Computed values

orthorhombic PtRh$_2$Mo (space group Ama2)
functional: r²SCAN
mean Bader basin volume V$_{Bader}$ of Mo: 12.4 Å³
mean Bader basin volume V$_{Bader}$ of Rh: 14.4 Å³
mean Bader basin volume V$_{Bader}$ of Pt: 16.4 Å³

Sr2YS3 (space group P-3m1)
functional: r²SCAN
CIE L*: 27
CIELAB a*: 28
b* coordinate in CIELAB colour space: -12
C*$_{ab}$: 31

monoclinic FeZrHf (space group C2/m)
functional: r²SCAN
maximum sphere-projected spin moment: 1.60 μB

L12 AlNi$_3$, +2% biaxial strain in the (001) plane, other dimensions held
functional: AM05
net magnetization: 0.18 μB per atom
experimental value: unstrained AlNi3 (L12, Pm-3m): saturation moment per atom 0.0575 μB